Formula, Space group, Theory, Cell volume [Å³], Number of atoms in the cell
Cd2Ga3As3Se2, #44, r2SCAN+rVV10, 492.0, 20